Calculated properties

Task: estimate the DFT (PBEsol) result for MnFeIr4Co2 (Pmmm) (2/2 superlattice) (remark: not the ground state; doubtful).
Answer: density of electronic states g(E) within roughly 0.4 eV on either side of the Fermi level 1.206 states/eV per atom, spin polarization around the Fermi energy 19.69 %, largest atomic spin magnetic moment 2.351 μ_B, magnetocrystalline anisotropy energy (MAE, easy axis positive) -0.681 meV atom⁻¹, E_MCA/V (easy axis positive) -8.811 MJ/m³ and local orbital moment on the most magnetic species 0.050 μ_B

Task: estimate the r2SCAN meta-GGA result for Pb replacing In (Pb_In) in Mn2CoIn (F-43m) (1 in every 8 substituted) (remark: doubtful).
Answer: density of electronic states g(E) within roughly 0.4 eV on either side of the Fermi level 0.453 states/eV per atom, spin polarization around the Fermi energy 16.58 %, M_tot per cell 14.53 μ_B and largest atomic spin magnetic moment 3.897 μ_B

Q: What does DFT (PBEsol) give for α-ZrSi (Pnma)?
A: The density of electronic states g(E) within roughly 0.4 eV on either side of the Fermi level is 0.311 states/eV per atom.

Q: What does DFT-LDA give for AgPd (P4/nmm) (4/4 superlattice)?
A: The density of electronic states g(E) within roughly 0.4 eV on either side of the Fermi level is 0.917 states/eV per atom.

Task: estimate the rev-vdW-DF2 result for Zr2TaRu6Al3 (Cmmm).
Answer: density of electronic states g(E) within roughly 0.4 eV on either side of the Fermi level 0.435 states/eV per atom

Q: What does DFT-LDA give for Y2Pd12BiSb (I4/mmm)?
A: The density of electronic states g(E) within roughly 0.4 eV on either side of the Fermi level is 0.445 states/eV per atom.

Q: What does v2-sregTM give for neutral Hf on the Al site (Hf_Al) in HfFePtAl (F-43m) (32-atom supercell)?
A: The density of electronic states g(E) within roughly 0.4 eV on either side of the Fermi level is 0.402 states/eV per atom, the spin polarization around the Fermi energy is 55.09 %, the M_tot per cell is 8.987 μ_B and the largest atomic spin magnetic moment is 1.337 μ_B.

Q: What does vdW-DF-cx give for NbMoSeTe3 (P-6m2) ([1-100] axis strained by -2.25%, remaining dimensions unchanged)?
A: The density of electronic states g(E) within roughly 0.4 eV on either side of the Fermi level is 0.560 states/eV per atom.

Q: What does AM05 give for La5Nb2O12 (C2/m) (remark: doubtful: a missing or small moment may come from starting with too little spin, or none)?
A: The density of electronic states g(E) within roughly 0.4 eV on either side of the Fermi level is 0.113 states/eV per atom.

Task: estimate the DFT (PBEsol) result for Au substituting for Ni in NbNi2Al (P4/mmm) (12.5% Au).
Answer: density of electronic states g(E) within roughly 0.4 eV on either side of the Fermi level 0.710 states/eV per atom

Q: What does BEEF-vdW give for Al substituting for Sn in SnGe3 (R-3m) (1 in 8)?
A: The density of electronic states g(E) within roughly 0.4 eV on either side of the Fermi level is 0.132 states/eV per atom.

Task: estimate the DFT (PBEsol) result for Ge replacing Al (Ge_Al) (next to 6 Al and 6 Ta) in TiTa5Al2C4 (P3m1) (1 in every 8 substituted).
Answer: density of electronic states g(E) within roughly 0.4 eV on either side of the Fermi level 0.291 states/eV per atom